Calculated properties

Calculations on a Sr self-interstitial in SrTiO3 (Imma, #74) (growth conditions giving the lowest defect formation energy) with r2SCAN with HSE06 band edges (remark: By its imaginary polar vibration the perfect crystal would distort at 0 K, and these numbers are for the undistorted form) yield a defect formation energy E^f for a mid-gap Fermi level of 3.45 eV.